Calculated properties

With r²SCAN+U, we obtain for Fe2GaIrO6 (No. 73) a volume of 10.5 Å³ per atom.
Calculations on RbSiTe3 (No. 2) with r²SCAN+rVV10 yield a band centre from the valence band top (filled shells, Te 5p) of -2.08 eV.
With r²SCAN+D3(BJ)-ATM, we obtain for ScAlPAs (No. 160) a calculated band gap of 1.23 eV.
Calculations on Sr2MnAlS5 (No. 1) with r²SCAN yield a hole mass (at 19° from [11−1]) of 13 m_e, a hole mass (at 8° from [1−1−1]) of 16 m_e and a hole mass (at 18° from a) of 31 m_e.
Calculations on MnScZrS4 (Imma) with r²SCAN yield an energy of formation of -1.75 eV per atom.
With r²SCAN+rVV10, we obtain for K2SnCl4F2 (C2/m) a mean electron mass of 0.73 electron masses.
Calculations on TlTm2CuS4 (Cmcm) with r²SCAN shifted to the HSE06 gap yield a refractive index at 589 nm (along a) of 2.76, a refractive index at 589 nm (along b) of 2.72 and a refractive index at 589 nm (along c) of 2.78.
With r²SCAN, we obtain for As on Si's site next to F on O's site in alpha-quartz SiO2 (P3221) a transition level above valence band (+2/0) of 0.89 eV and a transition level above valence band (0/-2) of 6.07 eV.
With r²SCAN with spin–orbit coupling, we obtain for TlMnIO6 (No. 149) a magnetic anisotropy constant of 0.073 MJ/m³ and a magnetic anisotropy energy of 0.063 meV per magnetic atom.
With MS2, we obtain for TiAu2 (No. 139) a spin moment of Ti of 0.52 μB.
With HSE06, we obtain for Na2ZnSi3O8 (P21) a calculated least direct gap of 5.92 eV and a calculated band gap with spin-orbit coupling of 5.92 eV.
With PET-MAD-S 1.6 (machine-learned potential), we obtain for Ge7C (No. 38) ((001) plane strained biaxially by -1.6%) a lowest optical phonon at the zone centre (negative if imaginary) of 62.52 cm⁻¹.
Calculations on Mg2Pd3 (No. 12) with r²SCAN yield an absorption of a small sphere in water (400 to 700 nm) of 21 μm²/μm³ and an absorption of a small sphere in water (700 to 1350 nm) of 4.7 μm²/μm³.
With vdW-DF-cx, we obtain for a (101) surface slab of Y4ZnAl (approx. thickness 10 Å, Sc instead of the outermost Y) a density of states within about 0.2 eV of the Fermi level of 1.296 states/eV per atom.
Calculations on CrRuIr2 (No. 123) (using the NbRuIr2 cell parameters) with r²SCAN (remark: doubtful) yield a calculated band gap of 0.00 eV.
With r²SCAN, we obtain for BaPt4As6 (No. 15) a r2SCAN gap without the coupling of 0.39 eV.
Calculations on Nb3Zn (No. 221) with r²SCAN yield an interband ε2 (3 eV) of 21 and an interband ε2 (5 eV) of 7.3.
Calculations on P(Bi) in Sc2Zr2BiAs (No. 107) (1 out of 5) with PBEsol yield a substitution energy of -1.74 eV.
With r²SCAN+rVV10, we obtain for the rhombohedral KPrO2(10-14)/cubic SnTe(110) interface a work of separation of 0.55 J/m², a shortest distance across of 2.05 Å and an interface dipole of -1.84 eV.
With r²SCAN, we obtain for a dilute Cu dopant in CaNi4Sn2 (No. 140) (remark: it replaces Ni; with a chemical potential of -0.07 eV for the replaced atom) a heat of solution from its element of 0.07 eV.
Calculations on Ca vacancy in Ca2Mg2GeSi (P4mm) (site 1a at 0 0 0, in the growth that favours it most) with r²SCAN with HSE06 band edges yield a formation energy with Fermi level in mid gap of 1.04 eV.
Calculations on KNaTeO3·3H2O (No. 159) with r²SCAN yield a largest longitudinal e of 0.35 C/m², a largest longitudinal d of 11.3 pC/N, a largest shear d of 11.8 pC/N, a size of hydrostatic d of 5.0 pC/N, a largest longitudinal g of 233 mV m/N and a largest thickness coupling k2 of 6.0 %.
With PET-OMat-S (machine-learned potential), we obtain for CaCo3ZnAl (No. 10) a shear modulus (Hill average) of 53.22 GPa, a Young's modulus (Hill average) of 134.1 GPa, a Poisson's ratio (Hill average) of 0.260, a longitudinal speed of sound in a polycrystal of 5.420 km/s, a transverse speed of sound in a polycrystal of 3.087 km/s and an elastic Debye temperature of 411.2 K.
Calculations on AgTeO3 (No. 11) with r²SCAN yield a highest phonon frequency of 765 cm-1, a highest longitudinal phonon frequency at gamma of 765 cm-1, a mean phonon frequency of 306 cm-1, a Debye temperature of the mean phonon frequency of 587 K, a widest phonon gap of 14 cm-1 and a zero point energy of 56.9 meV/atom.